Simulation summary

Ca2Cu3P4 in Ibam | DFT (r2SCAN) | density of states at the Fermi energy: 0.19 per eV per atom
Tl2SnTeSe in P2_1/m | r2SCAN+rVV10 | density of states at the Fermi energy: 0.043 per eV per atom
RhIr2Zn3Ga3 in P-62m | DFT (r2SCAN) | density of states at the Fermi energy: 0.38 per eV per atom
AgPd5Se8 in F-43m | DFT (r2SCAN) | density of states at the Fermi energy: 0.45 per eV per atom
VMoIr6 in P-6m2 | DFT (r2SCAN) | density of states at the Fermi energy: 0.50 per eV per atom
CaRh6As4 in P-6m2 | DFT (r2SCAN) | density of states at the Fermi energy: 0.47 per eV per atom
Zr5Ru4Cu in P4/mmm | DFT (r2SCAN) | density of states at the Fermi energy: 0.41 per eV per atom
SmRh4B4 in P42/nmc | DFT (r2SCAN) | density of states at the Fermi energy: 0.50 per eV per atom
ScHf4N5 in I4/m | DFT (r2SCAN) | density of states at the Fermi energy: 0.27 per eV per atom
UAuSn in P6_3/mmc | DFT (r2SCAN) | density of states at the Fermi energy: 0.34 per eV per atom
Ta3MoGa2C2 in P3m1 | DFT (r2SCAN) | density of states at the Fermi energy: 0.39 per eV per atom
Cu6GaSi in Pmm2 | DFT (r2SCAN) | density of states at the Fermi energy: 0.28 per eV per atom
HgBi2 in C2/c | r2SCAN+rVV10 | density of states at the Fermi energy: 0.38 per eV per atom
MnNi2Pd9 in P4/mmm | DFT (r2SCAN) | density of states at the Fermi energy: 1.07 per eV per atom
Sc2Co in I4/mmm | DFT (r2SCAN) | density of states at the Fermi energy: 0.40 per eV per atom
BaPtAuSb2 in P2_1/m | r2SCAN+rVV10 | density of states at the Fermi energy: 0.48 per eV per atom
Ba2AuAl2 in C2/c | DFT (r2SCAN) | density of states at the Fermi energy: 0.59 per eV per atom
Y6Mg5In in Cmmm | DFT (r2SCAN) | density of states at the Fermi energy: 1.04 per eV per atom
Y2Rh3IrGa4 in P-4m2 | DFT (r2SCAN) | density of states at the Fermi energy: 0.43 per eV per atom
lukkulaisvaaraite (Ag2Pd14Te9) | DFT (r2SCAN) | density of states at the Fermi energy: 0.37 per eV per atom
Sc3NiAg in Fmmm | DFT (r2SCAN) | density of states at the Fermi energy: 0.82 per eV per atom
MnPd9Pt2 in P4/mmm | DFT (r2SCAN) | density of states at the Fermi energy: 1.12 per eV per atom
Y2Rh6SiB in Fm-3m | DFT (r2SCAN) | density of states at the Fermi energy: 0.72 per eV per atom
Ba3Pt2 in R-3m | r2SCAN+rVV10 | density of states at the Fermi energy: 0.35 per eV per atom
Ca2MgRu2 in Immm | DFT (r2SCAN) | density of states at the Fermi energy: 0.32 per eV per atom
Ta4AlC3 in P63/mmc | DFT (r2SCAN) | density of states at the Fermi energy: 0.24 per eV per atom
Ba12Rh2Ag5 in C2/m | DFT (r2SCAN) | density of states at the Fermi energy: 0.65 per eV per atom
PdAg2Zn3 in P4/mmm | DFT (r2SCAN) | density of states at the Fermi energy: 0.29 per eV per atom
La2Pt3AuAs4 in P-4m2 | DFT (r2SCAN) | density of states at the Fermi energy: 0.30 per eV per atom
Y2TaRu3 in Cmmm | DFT (r2SCAN) | density of states at the Fermi energy: 0.28 per eV per atom
Ca4AlGe3 in Pmm2 | DFT (r2SCAN) | density of states at the Fermi energy: 0.23 per eV per atom
La4IrSi3 in Pmm2 | DFT (r2SCAN) | density of states at the Fermi energy: 0.70 per eV per atom